Simulation summary

At the r2SCAN level, rock-salt NaF shows a degree of cancellation of the positive thermal expansivity contribution by negative-γ phonon modes at room temperature (r2SCAN meta-GGA) of 0.00 %.